Calculated properties

With PET-OMat-S (machine-learned potential), we obtain for MnCo₃Al₄ [P4/mmm, #123] a unit cell volume (8 atoms) of 95.53 Å³.

Calculations on ordered NiGa₀.₅Al₀.₅ [Fm3̄m, #225] with r2SCAN yield a unit cell volume of 188.8 Å³ and a number of atoms in the cell of 16.

With PBEsol, we obtain for ordered Mg₀.₂₅Cd₀.₇₅S₀.₂₅Se₀.₇₅ [R3m, #160] a unit cell volume (hexagonal axes, 24 atoms) of 643.7 Å³.

Calculations on Rb(ClO₄)He [F4̄3m, #216] with r2SCAN yield a unit cell volume (28 atoms) of 444.1 Å³.

With HSE06, we obtain for MgSn(AsO₄)₂ [C2/m, #12] a unit cell volume (24 atoms) of 298.6 Å³.

With PBEsol, we obtain for Cs₂CuAuBr₆ [I4/mmm, #139] a unit cell volume (Z = 2) of 624.5 Å³.

Calculations on mercury monobromide [I4/mmm, #139] with r2SCAN+D3(BJ) yield a unit cell volume of 243.5 Å³ and a number of atoms in the cell of 8.

With r2SCAN, we obtain for LaCuIn₄ [Cmcm, #63] a unit cell volume of 570.0 Å³ and a number of atoms in the cell of 24.

With r2SCAN+U, we obtain for CuMnO2 [C2/m] a unit cell volume of 92.64 Å³ and a number of formula units Z of 2.

Calculations on Sc₂CrPt₉ [P4/mmm, #123] with PET-OMat-S (machine-learned potential) yield a unit cell volume of 188.4 Å³ and a number of formula units Z of 1.

Calculations on B2 SiRu with PET-OMat-S (machine-learned potential) yield a unit cell volume of 25.31 Å³, a number of formula units Z of 1 and a volume per atom of 12.65 Å³.

Calculations on Ta₄CoIr₅Al₆ [I4̄2m, #121] with PBEsol yield a unit cell volume of 471.7 Å³ and a number of atoms in the cell of 32.